Calculated properties

crystal  symmetry  system  functional  change of the cell's net moment with one Na atom added [μB]
GeIn2N4Zn  I-42m  interstitial Na atom (Na_i)  r²SCAN  0.00